Calculated properties

## Mg2RhSnSbO8 in C2
HSE06 results
net magnetic moment: 0.00 μB per formula unit

## IrSr3O6 in C2/m, monoclinic
MS0 results
remark: another spin order may be lower
net magnetic moment: 3.00 μB/formula unit

## Al3Zr2 in Fdd2, orthorhombic
r²SCAN results
magnetic moment: 0.00 μB per formula unit

## NbCsO3 in P-1, triclinic
r²SCAN results
total spin moment per formula unit: 0.00 μB

## GaY2TlS4 in R-3m, rhombohedral
HSE06 results
magnetic moment: 0.00 μB/formula unit

## Pd5Mn4Mg in Pmmm, orthorhombic
r²SCAN results
net magnetic moment per formula unit: 0.00 μB

## Pd5Gd2Sr2P5 in Cmcm, orthorhombic
PBE+U results
net moment: 0.00 μB/formula unit

## Al8Fe4Hf in I4/mmm, tetragonal
r²SCAN results
magnetic moment per formula unit: 6.24 μB

## GaBe2CuTe4 in I-4, tetragonal
HSE06 results
net moment: 0.00 μB/formula unit

## MoBaF6 in R-3, rhombohedral
BEEF-vdW results
magnetic moment: 2.0 μB/formula unit

## cubic TiPbO3 in Pm-3m, cubic
vdW-DF-cx results
magnetic moment: 0.00 μB per formula unit

## TbSeO3Cl in Pnma, orthorhombic
HSE06 results
remark: 4f moments left out
magnetic moment per formula unit: 0.00 μB

## SnPt2Ca in Cmcm, orthorhombic
r²SCAN results
total spin moment: 0.00 μB per formula unit

## OsNd2NaO6 in P2_1/c, monoclinic
r²SCAN results
remark: 4f moments left out
net moment: 0.00 μB/formula unit

## LaCoSb2 in P4/nmm
r²SCAN results
total magnetic moment per formula unit: 0.00 μB

## Li2GeTeO6 in R3, rhombohedral
r²SCAN results
magnetic moment: 0.00 μB/formula unit

## Ga5CuSe8 in C2, monoclinic
r²SCAN results
magnetic moment per formula unit: 0.00 μB

## AgCsSe in P4/nmm, tetragonal
HSEsol results
total spin moment: 0.00 μB per formula unit

## Zn3CuIr in Cmmm, orthorhombic
r²SCAN results
net magnetic moment: 0.00 μB/formula unit

## Be12Sb4O21 in P31m, trigonal
r²SCAN results
magnetic moment: 0.00 μB/formula unit

## Rh3Ru in Pm-3m, cubic
r²SCAN results
net moment: 0.00 μB per formula unit

## FeMnO3 in R-3, rhombohedral
r²SCAN results
net magnetic moment: 1.0 μB per formula unit

## BaAs2O6 in P6_3/mcm, hexagonal
HSE06 results
net moment: 0.00 μB per formula unit

## Mn2BaSbAs in I4mm, tetragonal
LDA results
remark: not the ground state
net moment per formula unit: 3.84 μB